At the r2SCAN level, Hf2TiNi9 [P4/mmm] shows a 5d-projected local density of states at the Fermi level per eV per hafnium atom of 0.057, a 3d-projected local density of states at the Fermi level per eV per titanium atom of 0.36 and a 3d-projected local density of states at the Fermi level per eV per nickel atom of 0.070.

At the r2SCAN level, BaSrZnGa [R3m] shows a ρ(300 K) of 111.6 μΩ·cm.

According to r2SCAN, Li5AtCl4 [P3m1] has a formation energy relative to the convex hull of 39 meV/atom, a crystal density of 2.75 g/cm³ and a formation energy per atom including spin-orbit coupling of -1.827 eV per atom.

At the r2SCAN level, Ba3CaFe2O9 [P-3m1] shows a softest optical mode frequency at q = 0 (negative if unstable) of -236.9 cm^-1.

According to r2SCAN+rVV10 with HSE06 band edges, a film of FeGa3(001) on Si(100) has a band offset VBM(film) − VBM(substrate) of -0.17 eV and a band offset CBM(film) − CBM(substrate) of -0.37 eV.

According to r2SCAN+rVV10 shifted to the HSE06 gap, C4H3N3O [Pna2_1] has an index of refraction along a at a wavelength of 589 nm of 2.16, a refractive index n along [010] at λ = 589 nm of 1.78 and a refractive index nc at 589 nm of 1.60.

At the r2SCAN level, YRh6Ge3Si [P-6m2] shows an ε2 at 0.5 eV excluding the intraband (Drude) term of 39, an ε2 at 0.75 eV excluding the intraband (Drude) term of 38, an ε2 at 1 eV excluding the intraband (Drude) term of 36, an ε2 at 1.25 eV excluding the intraband (Drude) term of 29, an ε2 at 1.5 eV excluding the intraband (Drude) term of 28 and an ε2 at 2 eV excluding the intraband (Drude) term of 21.

According to r2SCAN+U, NaCr3O8 [C2/m] (at 300 K) has a lattice contribution to the thermal conductivity parallel to a of 1.9 W/m-K, a κL,b of 4.4 W/m-K and a lattice part of the thermal conductivity along c of 1.3 W/m-K.

At the r2SCAN with spin–orbit coupling level, electron transport in Li2SnSe3 [Cc] shows a thermopower at room temperature for a doping level of 1e+18 cm⁻³ of -372 μV K⁻¹, a thermopower at room temperature for a doping level of 1e+19 cm⁻³ of -187 μV K⁻¹, a thermopower at room temperature for a doping level of 1e+20 cm⁻³ of -71 μV K⁻¹ and a thermopower at room temperature for a doping level of 1e+21 cm⁻³ of -48 μV K⁻¹.

According to r2SCAN, CrNpOS2 [C2/m] has an elastic modulus c46 of 1.1 GPa.

According to r2SCAN with HSE06 band edges, Au3In in contact with AlGaAs2(110) (remark: this method failed its lab check) has an n-type SBH of 1.12 eV and a p-type SBH of 0.62 eV.

At the r2SCAN level, Sr3WP4 [P21/c] shows a calculated band gap of 1.05 eV.